Calculated properties

With HSE06 hybrid DFT, we obtain for CaPb<sub>3</sub>Br<sub>8</sub> (calcium lead bromide) in R-3m a theoretical E<sub>gap</sub> of 3.7 eV. Calculations on Pa-3 MgTe2(100) on Pnnm OsSb2(101) with r2SCAN+rVV10 yield a work of separation W<sub>sep</sub> of 1.04 J/m², a smallest cross-interface atomic separation of 2.67 Å and an interface dipole Δ of -0.07 eV. Calculations on LiSiF5 in C2/c with GW (G0W0 from r2SCAN) yield a theoretical E<sub>gap</sub> of 13.6 eV. With r2SCAN meta-GGA, we obtain for the (010) face of BaBOF<sub>3</sub> in P2<sub>1</sub>/c (F termination above B, from the bulk band edges) a CBM depth below vacuum of 2.1 eV. Calculations on Ge<sub>Si</sub> in TaMn<sub>2</sub>Si (tantalum manganese silicide) in Fm-3m (1/8 substitution) with HSE12 yield a spin polarization near E<sub>F</sub> of -100 % and a total magnetization of the cell of 8 μB. Calculations on tetragonal Er1 Fe2 Si2 in #139 with r2SCAN meta-GGA yield a mean atomic volume of 15 Å³ per atom. With r2SCAN with HSE06 band edges, we obtain for C<sub>N</sub> in wurtzite-derived Mg<sub>2</sub>PN<sub>3</sub> (Wyckoff position 4a (0, 0.39, 0.12)) a (+/0) level relative to the valence band maximum of 0.21 eV, a (+/0) level's depth below the conduction band minimum of 4.86 eV, a (0/−) level relative to the valence band maximum of 1.71 eV and a (0/−) level's depth below the conduction band minimum of 3.36 eV. Calculations on Fe2Co in P4/mmm with r2SCAN meta-GGA yield a m(Co) of 1.92 μB.